DFT results

* barium cerium tin oxide (Ba3CeSn2O9) (No. 164): r²SCAN shifted to the HSE06 gap refractive index at 589 nm (E ⊥ c) 2.04, nc(589 nm) 2.05
* URb2Si4O12 (No. 2): r²SCAN shifted to the HSE06 gap RI at 589 nm (vibration direction 52° from b) 1.59, refractive index n for 589 nm light polarised at 7° to the c axis 1.59, real part of the refractive index at 589 nm with the electric field 35° off the a axis 1.65
* potassium gallium oxide (K5GaO4) (No. 59): r²SCAN shifted to the HSE06 gap na(589 nm) 1.69, refractive index nb at 589 nm 1.70, nc(589 nm) 1.67
* U5Rb4O16Cl2 (No. 14): r²SCAN shifted to the HSE06 gap real part of the refractive index at 589 nm with the electric field 8° off the a axis 1.90, n(589 nm) nearly ⊥ ab 1.91, refractive index nb at 589 nm 1.92
* TlBH4 (No. 44): r²SCAN shifted to the HSE06 gap na(589 nm) 2.00, refractive index nb at 589 nm 1.96, nc(589 nm) 1.96
* C13H15ClO7 (No. 1): r²SCAN+rVV10 shifted to the HSE06 gap real part of the refractive index at 589 nm with the electric field 52° off the a axis 1.57, refractive index n for 589 nm light polarised at 38° to the c axis 1.88, real part of the refractive index at 589 nm with the electric field 51° off the a axis 2.14
* thallium manganese chromium chloride (TlMnCrCl6) (No. 149): r²SCAN+U+rVV10 shifted to the HSE06 gap refractive index at 589 nm (E ⊥ c) 1.94, nc(589 nm) 1.97
* Re2Cs3OF10 (No. 139): r²SCAN shifted to the HSE06 gap refractive index at 589 nm (E ⊥ c) 1.54, nc(589 nm) 2.23
* Ga2CdSe2S2 (No. 5): r²SCAN+rVV10 shifted to the HSE06 gap refractive index nb at 589 nm 2.58, na(589 nm) 2.60, refractive index at 589 nm normal to the ab plane 2.62
* ZrTl2Br5F (No. 107): r²SCAN+rVV10 shifted to the HSE06 gap refractive index at 589 nm (E ⊥ c) 2.17, nc(589 nm) 2.14
* C3H9Al3NO14P3 (No. 9): r²SCAN+rVV10 shifted to the HSE06 gap refractive index nb at 589 nm 1.53, real part of the refractive index at 589 nm with the electric field 15° off the a axis 1.55, refractive index n for 589 nm light polarised at 21° to the c axis 1.58
* CaBa3Sb2O9 (No. 164): r²SCAN shifted to the HSE06 gap refractive index at 589 nm (E ⊥ c) 2.00, nc(589 nm) 2.01
* GaTeSe2 (P1): r²SCAN+rVV10 shifted to the HSE06 gap real part of the refractive index at 589 nm with the electric field 47° off the a axis 2.83, refractive index n for 589 nm light polarised at 28° to the c axis 3.53, RI at 589 nm (vibration direction 13° from b) 3.72
* lithium rhodium osmium oxide (Li4RhOsO6) (No. 5): r²SCAN shifted to the HSE06 gap refractive index at 589 nm normal to the ab plane 2.24, refractive index nb at 589 nm 2.56, na(589 nm) 2.57
* CsGaSnS4 (P21/m): r²SCAN+rVV10 shifted to the HSE06 gap refractive index n for 589 nm light polarised at 27° to the c axis 2.12, refractive index nb at 589 nm 2.13, real part of the refractive index at 589 nm with the electric field 11° off the a axis 2.34
* BaMnP2O8 (No. 12): r²SCAN+U shifted to the HSE06 gap real part of the refractive index at 589 nm with the electric field 36° off the a axis 1.91, RI at 589 nm (vibration direction 10° from b) 1.97, refractive index n for 589 nm light polarised at 32° to the c axis 1.97